Within r2SCAN, the point defect V<sub>Mg</sub>[0] in MgMoFe<sub>4</sub> (F-43m) (24-atom cell, μ<sub>i</sub> = μ<sub>i</sub>(pure element)) (remark: doubtful) is found to have a formation energy of 2.69 eV.

Within r2SCAN, BaZrN<sub>2</sub> (P4/nmm) (evaluated at temperature T = 600 K) is found to have a median mean free path of heat carriers of 2.8 nm, a median v<sub>g</sub> (heat carriers) of 2.6 km s⁻¹ and a median phonon lifetime (heat-carrying modes) of 1.5 ps.